Calculated properties

NaBaP (#189) by r2SCAN+rVV10 => hole mass (in the ab plane) 0.96 m_e, hole mass (along c) 0.21 m_e
Ca7Ge2NbN9 (#11) by r²SCAN => hole mass (along b) 0.78 m_e, hole mass (along [10−1]) 2.5 m_e, hole mass (at 21° from [101]) 24 m_e
ZnNi2AsO6 (P1) by r2SCAN+U => hole mass (at 11° from the normal to the ac plane) 4.8 m_e, hole mass (at 12° from c) 5.2 m_e, hole mass (at 5° from a) 19 m_e
FeScF6 (#148) by r2SCAN+U => hole mass (in the ab plane) 15 m_e
Tl4Y3UTe8 (R-3m) by r2SCAN+rVV10 => hole mass (in the ab plane) 10 m_e
AgTcCl4 (P-1) by r2SCAN+rVV10 => hole mass (at 23° from c) 4.4 m_e, hole mass (at 19° from [11−1]) 5.7 m_e, hole mass (at 24° from b) 13 m_e
K2Si2O5 (Cc) by r²SCAN => hole mass (at 17° from the normal to the ab plane) 44 m_e
K2CdHfSe4 (#10) by r2SCAN+rVV10 => hole mass (along b) 0.24 m_e, hole mass (at 4° from a) 1.1 m_e, hole mass (at 4° from the normal to the ab plane) 4.8 m_e
Na3Sm2TbTe6 (C2/m) by r2SCAN+rVV10 => hole mass (along a) 0.40 m_e, hole mass (along b) 0.40 m_e, hole mass (normal to the ab plane) 2.1 m_e
C36H34O2 (#2) by r2SCAN+rVV10 => hole mass (along b) 3.0 m_e, hole mass (at 5° from the normal to the bc plane) 12 m_e
CuAlBr4 (#112) by r2SCAN+rVV10 => hole mass (in the ab plane) 6.5 m_e, hole mass (along c) 3.4 m_e
NaZnCo2F8 (#65) by r2SCAN+U => hole mass (along a) 16 m_e, hole mass (along c) 42 m_e
Cs2CuF6 (#139) by r²SCAN => hole mass (in the ab plane) 15 m_e
RbPbAs (#186) by r2SCAN+rVV10 => hole mass (in the ab plane) 0.61 m_e, hole mass (along c) 0.29 m_e
Ca2MnO3 (#71) by r2SCAN+U => hole mass (along a) 2.4 m_e, hole mass (along c) 13 m_e
C10H8Br2Cl2CuN2 (P21/c) by r2SCAN+rVV10 => hole mass (along a) 27 m_e